{"formula": "Ti8CoGa2", "sg": "Immm", "xc": "r2SCAN", "number of electrons in occupied 3d states per Ti atom": 2.9, "mean energy of the filled titanium 3d states measured from the Fermi level [eV]": -1.47, "number of electrons in occupied 3d states per Co atom": 7.8, "mean energy of the filled cobalt 3d states measured from the Fermi level [eV]": -2.64, "number of electrons in occupied 4s states per Ga atom": 1.2, "mean energy of the filled gallium 4s states measured from the Fermi level [eV]": -6.97}
{"formula": "Tl3AgU2Te6", "sg": "C2/m", "xc": "r²SCAN+rVV10", "number of electrons in occupied 5f states per U atom": 3.0, "mean energy of the filled uranium 5f states measured from the Fermi level [eV]": -0.77, "number of electrons in occupied 5s states per Te atom": 1.7, "mean energy of the filled tellurium 5s states measured from the Fermi level [eV]": -10.79, "number of electrons in occupied 5p states per Te atom": 4.3, "mean energy of the filled tellurium 5p states measured from the Fermi level [eV]": -2.30}
{"formula": "Hf2MnGa6", "sg": "C2/m", "xc": "r2SCAN", "number of electrons in occupied 5d states per Hf atom": 3.1, "mean energy of the filled hafnium 5d states measured from the Fermi level [eV]": -2.39, "number of electrons in occupied 3d states per Mn atom": 5.8, "mean energy of the filled manganese 3d states measured from the Fermi level [eV]": -2.51, "number of electrons in occupied 4s states per Ga atom": 1.0, "mean energy of the filled gallium 4s states measured from the Fermi level [eV]": -6.86}
{"formula": "Cs2RbVCl6", "sg": "Fm-3m", "xc": "r²SCAN+U+rVV10", "number of electrons in occupied 3p states per Cl atom": 5.6, "VBM-referenced center of mass of the occupied Cl 3p partial DOS [eV]": -2.14}